Calculated properties

At the DFT (r2SCAN) level, Sr2Cu5Al5 [Pmmm] shows a real part ε1 of the complex permittivity for 633 nm light of -4.4 and an imaginary part of the dielectric function at 633 nm of 20.
At the DFT (r2SCAN) level, Y2Pt4ZnSi3 [P-4m2] shows a real part ε1 of the complex permittivity for 633 nm light of -5.0 and an imaginary part of the dielectric function at 633 nm of 12.
According to DFT (r2SCAN), Pt12In3Sn [P4/mmm] has a real part ε1 of the complex permittivity for 633 nm light of 1.5 and an imaginary part of the dielectric function at 633 nm of 42.
According to r2SCAN+rVV10, Y6SbP2Te3 [C2/m] has a real part ε1 of the complex permittivity for 633 nm light of 6.7 and an imaginary part of the dielectric function at 633 nm of 6.5.
At the DFT (r2SCAN) level, ScZrAl2 [Pmma] shows a real part ε1 of the complex permittivity for 633 nm light of -0.44 and an imaginary part of the dielectric function at 633 nm of 22.
According to DFT (r2SCAN), Na3Cd2IrO6 [C2/m] has a real part ε1 of the complex permittivity for 633 nm light of 4.2 and an imaginary part of the dielectric function at 633 nm of 1.3.
At the r2SCAN+rVV10 level, CaLaBr4 [C2/c] shows a real part ε1 of the complex permittivity for 633 nm light of 3.2 and an imaginary part of the dielectric function at 633 nm of 2.8.
At the DFT (r2SCAN) level, CuMnS2 [I-42d] shows a real part ε1 of the complex permittivity for 633 nm light of 2.7 and an imaginary part of the dielectric function at 633 nm of 0.52.
At the DFT (r2SCAN) level, La2Pd2Cu [C2/m] shows a real part ε1 of the complex permittivity for 633 nm light of -1.9 and an imaginary part of the dielectric function at 633 nm of 13.
According to DFT (r2SCAN), YbNiB4 [Pbam] has a real part ε1 of the complex permittivity for 633 nm light of 0.33 and an imaginary part of the dielectric function at 633 nm of 14.
At the DFT (r2SCAN) level, Hf2Pd9Sn [P4/mmm] shows a real part ε1 of the complex permittivity for 633 nm light of 12 and an imaginary part of the dielectric function at 633 nm of 31.
According to DFT (r2SCAN), Ti3IrGa2 [C2/c] has a real part ε1 of the complex permittivity for 633 nm light of 5.0 and an imaginary part of the dielectric function at 633 nm of 26.
According to DFT (r2SCAN), MgIr2Al [P4/mmm] has a real part ε1 of the complex permittivity for 633 nm light of 2.1 and an imaginary part of the dielectric function at 633 nm of 11.
At the DFT (r2SCAN) level, Sc4BSeS2 [I-4m2] shows a real part ε1 of the complex permittivity for 633 nm light of 3.0 and an imaginary part of the dielectric function at 633 nm of 8.5.
According to DFT (r2SCAN), Ba2Mg2GeSi [P4mm] has a real part ε1 of the complex permittivity for 633 nm light of 17 and an imaginary part of the dielectric function at 633 nm of 21.
At the DFT (r2SCAN) level, Ca2NiRh3Ga4 [P-4m2] shows a real part ε1 of the complex permittivity for 633 nm light of -10 and an imaginary part of the dielectric function at 633 nm of 16.
At the DFT (r2SCAN) level, Zr3Pd2Zn [P4mm] shows a real part ε1 of the complex permittivity for 633 nm light of -0.84 and an imaginary part of the dielectric function at 633 nm of 22.
At the DFT (r2SCAN) level, LaMg11 [I4_1/amd] shows a real part ε1 of the complex permittivity for 633 nm light of -22 and an imaginary part of the dielectric function at 633 nm of 19.
At the DFT (r2SCAN) level, Ba2Mg7 [R-3m] shows a real part ε1 of the complex permittivity for 633 nm light of -13 and an imaginary part of the dielectric function at 633 nm of 15.
At the DFT (r2SCAN) level, ScZrRu2 [Fm-3m] shows a real part ε1 of the complex permittivity for 633 nm light of 3.7 and an imaginary part of the dielectric function at 633 nm of 20.
According to DFT (r2SCAN), LaZnGa3 [I4mm] has a real part ε1 of the complex permittivity for 633 nm light of -2.8 and an imaginary part of the dielectric function at 633 nm of 31.
At the DFT (r2SCAN) level, ThAu2Hg [Fm-3m] shows a real part ε1 of the complex permittivity for 633 nm light of -8.0 and an imaginary part of the dielectric function at 633 nm of 6.5.
At the DFT (r2SCAN) level, Ir2WAl [P4/mmm] shows a real part ε1 of the complex permittivity for 633 nm light of 16 and an imaginary part of the dielectric function at 633 nm of 22.
At the DFT (r2SCAN) level, YMgSi2 [Pnma] shows a real part ε1 of the complex permittivity for 633 nm light of 5.7 and an imaginary part of the dielectric function at 633 nm of 19.